{"compound": "Sc4Pt7Si2", "space_group": "Pbam", "method": "DFT-r2SCAN", "E above hull [meV/atom]": 0.0, "atomization energy per atom [eV per atom]": 6.28, "DOS at EF [per eV per atom]": 0.38, "unenhanced Sommerfeld coefficient γ [mJ/(mol K²)]": 11.7, "ρ_calc [g/cc]": 12.61, "ΔEf with SOC [eV per atom]": -1.237}